1. intermetallic CaPtGa3 in I4mm: r²SCAN cell volume 193.0 Å³, number of atoms in the cell 10
2. NiHfO3 (nickel hafnium oxide) in R3c: r²SCAN+U cell volume (hexagonal axes, 30 atoms) 337.2 Å³
3. MgHgSe2 (magnesium mercury selenide) in Pmn21: TPSS cell volume 210.3 Å³, number of formula units Z 2
4. Hg2Mg4S2Te3Se in Cm: r²SCAN cell volume 703.2 Å³, number of atoms in the cell 24
5. Pd2CoNiSn2Si2 in Pm: MACE-MPA-0 (machine-learned potential) cell volume 128.4 Å³, number of formula units Z 1
6. tetragonal WSi2 in I4/mmm: PET-MAD-S 1.6 (machine-learned potential) cell volume (Z = 2) 79.98 Å³
7. Ge2RhVTe6 in R3: PBE+D3(BJ) cell volume (hexagonal axes, 30 atoms) 775.4 Å³
8. K4CdP2 (potassium cadmium phosphide) in R-3m: GGA-PBE cell volume (hexagonal axes, Z = 3) 774.6 Å³, volume per atom 36.89 Å³
9. Mg2Ir2Ge (magnesium iridium germanide) in Immm: r²SCAN cell volume (Z = 2) 170.4 Å³
10. intermetallic TaMo in Cmmm: rSCAN cell volume (Z = 2) 66.80 Å³
11. intermetallic ScMgPd4Sn2 in R-3m: r²SCAN cell volume (hexagonal axes) 411.1 Å³, number of formula units Z 3
12. MnHgSeTe in P3m1: GGA-PBEsol (remark: not the ground state) cell volume (Z = 1) 118.3 Å³